At the HSE06 hybrid DFT level, barium strontium calcium telluride (Ba3Sr2CaTe6) (space group C2/m) shows a computed band gap of 2.3 eV.

According to r2SCAN meta-GGA, Ba3Tm4O9 (space group R32) has a shear modulus of 58.2 GPa, a Young's modulus of 150 GPa, a Poisson ratio of 0.29, a density of 7.85 g/cm³, a hydrostatic bulk modulus of 118 GPa and a universal anisotropy index of 0.35.

According to r²SCAN+rVV10, Sr2BiSb2 (space group Immm) has a permittivity at 633 nm (ε1) of 3.2 and a permittivity at 633 nm (ε2) of 12.

At the HSE06 hybrid DFT level, uranyl selenite (space group P21/m) shows a computed least direct gap of 4.19 eV, a computed band gap with spin-orbit coupling of 3.86 eV and a computed least direct gap with spin-orbit coupling of 3.87 eV.